r²SCAN predicts that Mn<sub>2</sub>VF<sub>6</sub> (P4<sub>2</sub>/mnm) has a density ρ of 3.94 g/cm³, an energy above the lowest-energy combination of other phases of 2 meV/atom and a cohesion energy of 4.76 eV atom⁻¹.
r²SCAN gives ZrPtSi (Pnma) a density ρ of 10.64 g/cm³, a cohesion energy of 6.58 eV atom⁻¹ and an electronic density of states at the Fermi level N(E<sub>F</sub>) of 0.09 per eV per atom.
r²SCAN gives BaAgBi (P6<sub>3</sub>/mmc) a density ρ of 7.50 g/cm³, an energy above the lowest-energy combination of other phases of -69 meV/atom, a cohesion energy of 3.19 eV atom⁻¹ and an electronic density of states at the Fermi level N(E<sub>F</sub>) of 0.004 per eV per atom.
r²SCAN gives Ca<sub>4</sub>Pt<sub>5</sub>Au<sub>3</sub> (P2/m) a density ρ of 12.26 g/cm³, an energy above the lowest-energy combination of other phases of 39 meV/atom, a cohesion energy of 4.80 eV atom⁻¹ and an electronic density of states at the Fermi level N(E<sub>F</sub>) of 0.40 per eV per atom.
r²SCAN gives dicesium telluride (Cs<sub>2</sub>Te) (Pbcm) a density ρ of 3.77 g/cm³, an energy above the lowest-energy combination of other phases of 37 meV/atom and a cohesion energy of 2.42 eV atom⁻¹. Experimentally, Cs2Te (Pnma) has a density of 4.3 g/cm³ (pycnometric).
r²SCAN gives LiCoNbS<sub>4</sub> (P3m1) a density ρ of 4.08 g/cm³, an energy above the lowest-energy combination of other phases of 76 meV/atom, a cohesion energy of 4.50 eV atom⁻¹ and an electronic density of states at the Fermi level N(E<sub>F</sub>) of 0.54 per eV per atom.
r²SCAN gives BaPd<sub>2</sub>Bi<sub>2</sub> (P4/nmm) a density ρ of 9.61 g/cm³, an energy above the lowest-energy combination of other phases of -49 meV/atom, a cohesion energy of 3.65 eV atom⁻¹ and an electronic density of states at the Fermi level N(E<sub>F</sub>) of 0.54 per eV per atom.
r²SCAN+rVV10 predicts that Na<sub>3</sub>LuI<sub>6</sub> (C2) has a density ρ of 4.54 g/cm³, an energy above the lowest-energy combination of other phases of 26 meV/atom and a cohesion energy of 3.14 eV atom⁻¹.
r²SCAN gives CsHg2AlF6 (P42/mmc) a density ρ of 6.61 g/cm³ and a cohesion energy of 3.75 eV atom⁻¹.
r²SCAN+rVV10 gives Mg<sub>5</sub>Hg<sub>4</sub>Sb (P4/mmm) a density ρ of 8.29 g/cm³, an energy above the lowest-energy combination of other phases of 77 meV/atom, a cohesion energy of 1.70 eV atom⁻¹ and an electronic density of states at the Fermi level N(E<sub>F</sub>) of 0.31 per eV per atom.
r²SCAN gives Au<sub>3</sub>SbS<sub>3</sub> (R3c) a density ρ of 8.37 g/cm³, an energy above the lowest-energy combination of other phases of 3 meV/atom and a cohesion energy of 3.27 eV atom⁻¹.
r²SCAN gives Th<sub>3</sub>PaAl<sub>4</sub> (Pm) a density ρ of 8.24 g/cm³, a cohesion energy of 5.07 eV atom⁻¹ and an electronic density of states at the Fermi level N(E<sub>F</sub>) of 0.922 per eV per atom.